| Crystal | Symmetry | Case | Theory | Remark | Result |
|---|---|---|---|---|---|
| EuB$_{4}$O$_{7}$ | Pmn2$_{1}$ | - | r²SCAN | - | ratio of bulk to shear moduli (K/G) 1.25; compressional wave velocity 8.16 km s⁻¹; S-wave velocity V$_{S}$ 5.08 km s⁻¹; mean acoustic wave velocity 5.59 km s⁻¹; Debye temperature θ$_{D}$ 820 K; minimum lattice thermal conductivity κ$_{min}$ 2.5 W/m·K |
| spinel ZnAl$_{2}$Se$_{4}$ | - | n-type conduction | r²SCAN + spin-orbit coupling | - | Seebeck coefficient α for a doping density of 1e+18/cm³ at 900 K -626 μV K⁻¹; Seebeck coefficient α for a doping density of 1e+19/cm³ at 900 K -429 μV K⁻¹; Seebeck coefficient α for a doping density of 1e+20/cm³ at 900 K -238 μV K⁻¹; Seebeck coefficient α for a doping density of 1e+21/cm³ at 900 K -86 μV K⁻¹ |
| LaNi2Al | Pmma | - | r²SCAN | - | number of electrons in occupied 3p states per Al atom 2.2; E$_{F}$-referenced center of mass of the occupied Al 3p partial DOS -2.48 eV |
| MnGa$_{2}$O$_{4}$ | I$\bar{4}$ | - | r²SCAN+U | - | average Bader volume per Mn atom 12.6 Å^3; average Bader volume per Ga atom 8.8 Å^3; average Bader volume per O atom 16.2 Å^3 |
| Pb$_{6}$O$_{4}$(BO$_{3}$)(NO$_{3}$) | Pmmn | - | r²SCAN+rVV10 | - | number of electrons in occupied 6s states per Pb atom 1.7; Pb 6s-band center vs. VBM (occupied states) -5.71 eV; number of electrons in occupied 6p states per Pb atom 1.1; Pb 6p-band center vs. VBM (occupied states) -2.60 eV; number of electrons in occupied 2p states per B atom 1.1; B 2p-band center vs. VBM (occupied states) -4.37 eV |
| Pd$_{3}$AgB | Amm2 | - | r²SCAN | - | nearest-neighbour bond length d(Pd–B) 1.99 Å; nearest-neighbour bond length d(Ag–B) 2.40 Å |
| TlTaS$_{4}$ | C2/c | - | r²SCAN+rVV10 | - | energy separation between the two highest valence bands 0.05 eV |
| C$_{2}$H$_{6}$O$_{2}$ | P2$_{1}$2$_{1}$2$_{1}$ | oxygen vacancy, 4a site at (0.01, 0.65, 0.89) | r²SCAN+rVV10 with HSE06 band edges | Its formation energy is below zero at every Fermi level, so either the crystal takes up this defect in bulk, or a competing phase that would limit it isn't listed | ZPL (h⁺ capture at q = -1) 7.16 eV; reorganization energy for hole capture by the q = -1 defect 0.63 eV; ⟨ħω⟩ (h⁺ capture, initial q = -1) 199 meV; classical activation energy for non-radiative capture of a hole by the defect with charge -1 17.01 eV; emission maximum assuming radiative hole capture by a center of charge -1 6.53 eV; photoluminescence linewidth at room temperature for recombination of a valence-band hole with the defect in charge state -1 0.83 eV |
| NiAl(110)/ScSi(010) stack | - | - | r²SCAN+rVV10 | - | interfacial work of separation 2.43 J/m^2; shortest interfacial contact distance 2.52 Å; V$_{CPD}$ 2.25 eV |
| Rb3CeY2O6 | C2/m | - | HSE | - | calculated E$_{g}$^dir 2.44 eV |
| Cu(IO3)2 | P21/m | (100) surface, ending in O over I and 4 O, from the bulk band edges | HSE | - | surface electron affinity 4.90 eV |
| SrGeF | R$\bar{3}$m | - | r²SCAN | - | C11 115 GPa; C12 39.5 GPa; C13 33.3 GPa; C33 101 GPa; C44 41.4 GPa; C14 8.9 GPa |
| Ti$_{4}$ZnBi$_{2}$ | I4/mcm | - | r²SCAN | - | Ti 3d PDOS at E$_{F}$ (states/eV/Ti atom) 0.93; Zn 3d PDOS at E$_{F}$ (states/eV/Zn atom) 0.034; Bi 6s PDOS at E$_{F}$ (states/eV/Bi atom) 0.013; Bi 6p PDOS at E$_{F}$ (states/eV/Bi atom) 0.13 |
| a-Si–Zr–O–N (35.6 at.% Si, 4.9 at.% Zr, 16.7 at.% O and 42.9 at.% N) | - | - | r²SCAN with HSE06's shift | a learned potential made the glass | calculated band gap energy by the Tauc method 3.912 eV; n at 633 nm 1.991 |
| Ta$_{2}$NbZn | P4/mmm | - | r²SCAN | - | free-carrier plasma frequency 5.01 eV; Fermi velocity v$_{F}$ (rms) 4.52 ×10⁵ m/s; figure of merit ρ$_{0λ}$ 9.46 ×10⁻¹⁶ Ω m²; lowest plasma frequency ω$_{p}$ 4.85 eV; maximum plasma frequency 5.10 eV; resistivity × MFP along the best axis 8.96 ×10⁻¹⁶ Ω m² |
| tetragonal HfO$_{2}$(101)/ZrGeO$_{4}$(112) stack, coincidence cell 2 | - | - | r²SCAN+rVV10 | - | interfacial work of separation 2.98 J/m^2; shortest interfacial contact distance 1.80 Å; interface dipole -0.0919 eV |
| NiPd$_{2}$F$_{6}$ | P4$_{2}$/mnm | - | r²SCAN+U | - | cell volume per atom 13.1 Å3/atom |
| Y8Si11 | Imm2 | - | r²SCAN | - | shear modulus 67.1 GPa; Young's modulus of elasticity 162 GPa; Poisson's ratio ν 0.20; volumetric mass density 4.35 g/cm^3; K 90.8 GPa; A$_{U}$ 0.24 |
| Nb(S$_{2}$)(P$_{2}$S$_{6}$) | Cmce | n-type conduction | r²SCAN + spin-orbit coupling | - | Seebeck coefficient α for a doping density of 1e+18/cm³ at room temperature -606 μV K⁻¹; Seebeck coefficient α for a doping density of 1e+19/cm³ at room temperature -409 μV K⁻¹; Seebeck coefficient α for a doping density of 1e+20/cm³ at room temperature -219 μV K⁻¹; Seebeck coefficient α for a doping density of 1e+21/cm³ at room temperature -54 μV K⁻¹ |
| Ca$_{2}$PbVCl$_{8}$ | P2/m | - | r²SCAN+U+rVV10 | - | magnetization M 0.00 μ_B/atom |
| Pb$_{2}$TmSbO$_{6}$ | R$\bar{3}$ | - | r²SCAN | - | C15 13.8 GPa |
| Al3Ti on amorphous SiO2 | - | - | r²SCAN | a learned potential made the glass | EWF 3.869 eV; electrode work function (WF) after interface cleavage 4.080 eV; unrelaxed work of separation 0.797 J/m^2 |
| Sc$_{13}$In$_{2}$ | P$\bar{1}$ | - | r²SCAN | - | number of interstitial electrons per formula unit 0.79 |
| Ag$_{3}$InSn$_{2}$(010) surface | Cmcm | t$_{film}$ = 8.5 Å | HSEsol | doubtful | E$_{vac}$ − E$_{F}$ 4.48 eV |
| Pd$_{5}$Au$_{6}$Sn | Immm | - | r²SCAN | - | total DOS at the Fermi energy calculated with SOC 0.37 per eV per atom |
| ThCu$_{6}$ | Pnma | - | r²SCAN | - | Th 6d PDOS at E$_{F}$ (states/eV/Th atom) 0.86; Th 5f PDOS at E$_{F}$ (states/eV/Th atom) 0.34; Cu 3d PDOS at E$_{F}$ (states/eV/Cu atom) 0.093 |
| RbCdNpTe3 | P21/m | - | r²SCAN+rVV10 | - | electric field gradient V$_{zz}$ at Rb 1.58 ×10²¹ V/m²; EFG asymmetry (Rb) 0.36; Rb quadrupolar coupling magnitude 5.11 MHz; highest-frequency Rb NQR line 2.61 MHz; electric field gradient V$_{zz}$ at Cd -3.74 ×10²¹ V/m²; EFG asymmetry (Cd) 0.34 |
| ZrBeHg | Cmcm | - | r²SCAN | - | volume-specific absorption cross-section σ$_{abs}$/V of a small sphere in H₂O (400–700 nm) 10 μm²/μm³; volume-specific absorption cross-section σ$_{abs}$/V of a small sphere in H₂O (700–1350 nm) 3.2 μm²/μm³ |
| Pd$_{2}$PtAl | P4/mmm | - | HSE | - | lowest zone-center optical phonon frequency (negative if imaginary) 100.4 cm^-1 |
| LaAgZnAl$_{2}$ | I$\bar{4}$m2 | - | r²SCAN | - | volume-specific absorption cross-section σ$_{abs}$/V of a small sphere in H₂O (400–700 nm) 18 μm²/μm³; volume-specific absorption cross-section σ$_{abs}$/V of a small sphere in H₂O (700–1350 nm) 7.3 μm²/μm³ |
| MgCu2Ga | P4/mmm | +3.6% shear strain between [100] and [001] | HSE | - | calculated E$_{gap}$ 0.00 eV |
| Zr$_{2}$Co$_{2}$Pd | Immm | - | r²SCAN | - | cell volume per atom 15.9 Å3/atom |